We ran r2SCAN on ZrIrBi [F4̄3m, #216] and found that its average on-site force constant of Zr is 179 N/m, its average on-site force constant of Ir is 189 N/m and its average on-site force constant of Bi is 184 N/m.

When CuIn₂AsS₂ [I4̄m2, #119] is calculated with r2SCAN, the average on-site force constant of Cu is 43 N/m, the average on-site force constant of In is 140 N/m, the average on-site force constant of As is 166 N/m and the average on-site force constant of S is 124 N/m.

When ThSnI₆ [P3̄1c, #163] is calculated with r2SCAN+rVV10, the average on-site force constant of Th is 149 N/m, the average on-site force constant of Sn is 48 N/m and the average on-site force constant of I is 45 N/m.

We ran r2SCAN on NaBa₄Sb₃O₁₂ [Im3̄m, #229] and found that its average on-site force constant of Na is 90 N/m, its average on-site force constant of Ba is 102 N/m, its average on-site force constant of Sb is 551 N/m and its average on-site force constant of O is 178 N/m.

When Tm₆UO₁₂ [R3̄, #148] is calculated with r2SCAN, the average on-site force constant of Tm is 253 N/m, the average on-site force constant of U is 675 N/m and the average on-site force constant of O is 185 N/m.

When CaCr2Al20 [Fd-3m] is calculated with r2SCAN, the average on-site force constant of Ca is 93 N/m, the average on-site force constant of Cr is 182 N/m and the average on-site force constant of Al is 104 N/m.

We ran r2SCAN on Sr₆YRh(BO₃)₆ [R3̄, #148] and found that its average on-site force constant of Sr is 116 N/m, its average on-site force constant of Y is 236 N/m, its average on-site force constant of Rh is 496 N/m, its average on-site force constant of B is 615 N/m and its average on-site force constant of O is 307 N/m.

When majindeite (Mg₂Mo₃O₈) is calculated with r2SCAN+U, the average on-site force constant of Mg is 182 N/m, the average on-site force constant of Mo is 593 N/m and the average on-site force constant of O is 250 N/m.

We ran r2SCAN+rVV10 on LiClO₄·3H₂O [P6₃mc, #186] and found that its average on-site force constant of Li is 64 N/m, its average on-site force constant of H is 288 N/m, its average on-site force constant of Cl is 1310 N/m and its average on-site force constant of O is 454 N/m.

When Ca₂OsO₆ [P4₂/mnm, #136] is calculated with r2SCAN, the average on-site force constant of Ca is 132 N/m, the average on-site force constant of Os is 848 N/m and the average on-site force constant of O is 224 N/m.

When Nd3MnAlS7 [P63] is calculated with r2SCAN, the average on-site force constant of Nd is 118 N/m, the average on-site force constant of Mn is 76 N/m, the average on-site force constant of Al is 216 N/m and the average on-site force constant of S is 117 N/m.

We ran r2SCAN on Co₃In₂S₂ [R3̄m, #166] and found that its average on-site force constant of Co is 184 N/m, its average on-site force constant of In is 96 N/m and its average on-site force constant of S is 190 N/m.

We ran r2SCAN on In3S4 [Fd-3m] and found that its average on-site force constant of In is 96 N/m and its average on-site force constant of S is 80 N/m.

We ran r2SCAN on zircon thorium germanate and found that its average on-site force constant of Th is 302 N/m, its average on-site force constant of Ge is 574 N/m and its average on-site force constant of O is 223 N/m.

We ran r2SCAN on Sr₅(AsO₄)₃Cl apatite and found that its average on-site force constant of Sr is 107 N/m, its average on-site force constant of As is 815 N/m, its average on-site force constant of O is 245 N/m and its average on-site force constant of Cl is 50 N/m.

When La₂GeS₅ [P2₁/c, #14] is calculated with r2SCAN, the average on-site force constant of La is 106 N/m, the average on-site force constant of Ge is 264 N/m and the average on-site force constant of S is 115 N/m.

We ran r2SCAN+rVV10 on Sr₃In₂P₄ [Pnnm, #58] and found that its average on-site force constant of Sr is 78 N/m, its average on-site force constant of In is 123 N/m and its average on-site force constant of P is 111 N/m.

We ran r2SCAN+rVV10 on EuPSe₃ [P2₁/c, #14] and found that its average on-site force constant of Eu is 63 N/m, its average on-site force constant of P is 294 N/m and its average on-site force constant of Se is 114 N/m.

When Mg9Si5 [P63/m] is calculated with r2SCAN, the average on-site force constant of Mg is 68 N/m and the average on-site force constant of Si is 106 N/m.

When tantalum pentoxide (Ta₂O₅) [Pmmn, #59] is calculated with r2SCAN, the average on-site force constant of Ta is 526 N/m and the average on-site force constant of O is 242 N/m.

We ran r2SCAN on CaIr₂O₆ [Pnma, #62] and found that its average on-site force constant of Ca is 122 N/m, its average on-site force constant of Ir is 549 N/m and its average on-site force constant of O is 205 N/m.

We ran r2SCAN on Ga₂Al₂GeO₈ [C2/m, #12] and found that its average on-site force constant of Ga is 291 N/m, its average on-site force constant of Al is 448 N/m, its average on-site force constant of Ge is 429 N/m and its average on-site force constant of O is 287 N/m.

When Sr₂SmNbO₆ [P2₁/c, #14] is calculated with r2SCAN, the average on-site force constant of Sr is 107 N/m, the average on-site force constant of Sm is 241 N/m, the average on-site force constant of Nb is 419 N/m and the average on-site force constant of O is 162 N/m.

We ran r2SCAN+rVV10 on BaZnS₂ [Pnma, #62] and found that its average on-site force constant of Ba is 75 N/m, its average on-site force constant of Zn is 99 N/m and its average on-site force constant of S is 101 N/m.